Computed values

r²SCAN gives Al2 Cr2 Mn1 Mo1 in P4mm a mean net atomic charge of Mo from Bader analysis of -0.80 e, a mean net atomic charge of Cr from Bader analysis of -0.14 e, a mean net atomic charge of Mn from Bader analysis of -0.29 e and a mean net atomic charge of Al from Bader analysis of 0.69 e.